Simulation summary

r²SCAN+rVV10 predicts that SrBe2B (space group C2/m) has a cell volume (Z = 4) of 254.6 Å³.
r²SCAN predicts that Pb$_3$Sn$_2$S$_5$ (space group Immm) has a unit cell volume (Z = 2) of 516.9 Å³ and a volume per atom of 25.84 Å³.
MACE-MPA-0+D3(BJ) (machine-learned potential) gives BaCaSn$_2$O$_6$ (space group P4/mmm) a unit-cell volume of 137.8 Å³, a number of atoms in the cell of 10 and a volume per atom of 13.78 Å³.
MACE-MPA-0 (machine-learned potential) predicts that Nb4P5 (space group I4/m) has a unit cell volume of 301.1 Å³ and a number of atoms in the cell of 18.
PET-OMAD-S (machine-learned potential) predicts that InGa$_4$As$_3$Sb$_2$ (space group R3m) has a cell volume (hexagonal axes) of 784.0 Å³, a number of formula units Z of 3 and a volume per atom of 26.13 Å³.
PET-MAD-S 1.6 (machine-learned potential) predicts that SnSiO$_4$ (space group Cc) has a unit cell volume of 411.2 Å³ and a number of formula units Z of 4.
GGA-PBE predicts that BaAs (space group Pnma) has a unit cell volume of 513.3 Å³, a number of atoms in the cell of 16 and a volume per atom of 32.08 Å³.
r²SCAN predicts that UPtGa$_5$ (space group P4/mmm) has a cell volume of 128.7 Å³ and a number of formula units Z of 1.
r²SCAN+rVV10 gives GaAl$_2$SbAs$_2$ (space group P3m1) a cell volume V of 148.7 Å³ and a number of formula units Z of 1.
PET-MAD-S 1.6 (machine-learned potential) predicts that Ta$_2$SiGe$_3$ (space group Amm2) has a unit-cell volume of 186.9 Å³, a number of atoms in the cell of 12 and a volume per atom of 15.58 Å³.
GGA-PBEsol predicts that La2PdCuGe2 (space group P-6m2) has a volume of the unit cell (Z = 1) of 131.2 Å³.
GGA-PBEsol predicts that Ta$_2$WAl (space group P4/mmm) has a unit cell volume of 66.15 Å³, a number of formula units Z of 1 and a volume per atom of 16.54 Å³.
GGA-PBEsol predicts that AgGaS2 (space group P3m1) has a unit cell volume of 73.42 Å³ and a number of atoms in the cell of 4.
r²SCAN predicts that NaGdO$_2$ (space group R$\bar{3}$m) has a conventional cell volume (hexagonal axes) of 172.0 Å³ and a number of formula units Z of 3.
MACE-MPA-0+D3(BJ) (machine-learned potential) gives InAlO3 (space group R3c) a unit cell volume (hexagonal axes) of 309.7 Å³ and a number of atoms in the cell of 30.
SevenNet-l3i5 (machine-learned potential) predicts that Sr2PdSe3 (space group Immm) has a unit cell volume (12 atoms) of 335.1 Å³.